Calculated properties

Within r2SCAN+rVV10, Tl3TbBi2S6 [C2/m] (remark: 4f levels left out) is found to have a hull distance of 0.0 meV/atom, a density of 7.22 g/cm³ and a formation enthalpy with spin-orbit coupling of -0.835 eV/atom.
H at an interstitial site in monoclinic F$_{6}$Na$_{3}$Sc (under the most favorable growth conditions for the defect) was studied in r2SCAN with HSE06 band edges, where its midgap formation energy equals 0.80 eV.
C$_{18}$H$_{11}$IN$_{2}$O [No. 2] was studied in r2SCAN+rVV10, where its number of electrons in occupied 2p states per C atom equals 2.7, its C 2p-band center vs. VBM (occupied states) equals -5.12 eV, its number of electrons in occupied 1s states per H atom equals 0.7, its H 1s-band center vs. VBM (occupied states) equals -6.15 eV, its number of electrons in occupied 2p states per O atom equals 4.6 and its O 2p-band center vs. VBM (occupied states) equals -3.32 eV.
Within r2SCAN+U, Cl$_{6}$Li$_{2}$PbV [No. 146] is found to have an ab-plane effective electron mass of 2.1 m_e and a m$_{e}$* along c of 2.2 m_e.
Within r²SCAN, the (331) surface of Zr6Pd16Si7 [Fm-3m] is found to have a surface energy σ of 1.87 J/m².
Within r2SCAN + SOC, Cu$_{4}$NiS$_{4}$ [No. 121] is found to have a magnetocrystalline anisotropy constant of -0.39 MJ/m³ and a magnetocrystalline anisotropy (MCA) of -0.36 meV per magnetic atom.
Within r²SCAN, LaPt$_{5}$ [No. 191] is found to have a critical temperature for superconductivity with Coulomb parameter μ* = 0.10 of 0.80 K and a critical temperature for superconductivity with Coulomb parameter μ* = 0.16 of 0.17 K.
Within r2SCAN + SOC, n-type carriers in Al$_{2}$Se$_{3}$TeZn [No. 1] is found to have a thermoelectric power at 900 K and a carrier density of 1e+18 cm⁻³ of -533 μV/K, a thermoelectric power at 900 K and a carrier density of 1e+19 cm⁻³ of -341 μV/K and a thermoelectric power at 900 K and a carrier density of 1e+20 cm⁻³ of -185 μV/K.
ordered Sn$_{0.5}$Si$_{0.5}$S$_{2}$ [No. 12] was studied in r2SCAN+rVV10, where its formation energy equals -0.59 eV/atom.
Within r2SCAN with HSE06 band edges, S incorporated on the O sublattice in rock-salt BaO [No. 225] is found to have a transition level ε(+2/0) measured from the VBM of 0.40 eV and a transition level ε(+2/0) measured down from the CBM of 2.93 eV.
CdO [No. 225] was studied in HSE, where its theoretical band gap E$_{g}$ equals 0.90 eV. Experiment gives it an optical gap of 2.5 eV (direct).
CuGe$_{2}$Mn$_{5}$ [No. 38] was studied in r²SCAN, where its theoretical band gap E$_{g}$ equals 0.00 eV.